Calculated properties

TaCuO3 [R-3c] by r²SCAN → magnetic moment 0.00 μB/formula unit
CaSr3O4 [Imm2] by r²SCAN → net magnetic moment 0.00 μB per formula unit
lithium trifluoroberyllate [R-3c] by PBE0 → magnetic moment per formula unit 0.00 μB
Co2ZrP2 [I4/mmm] by WC (remark: other calculations of this phase find no net moment) → net magnetic moment 0.94 μB per formula unit
Ni3FeCr2 [P4/mmm] by LDA (remark: another spin order may be lower) → magnetic moment per formula unit 2.90 μB
HgAg2GeS4 [I-42m] by r²SCAN → net moment per formula unit 0.00 μB
Ba2SiSe4 [P2_1/m] by r²SCAN → total spin moment per formula unit 0.00 μB
LiMo2O4 [P2/m] by r2SCAN+U → net magnetic moment 0.00 μB/formula unit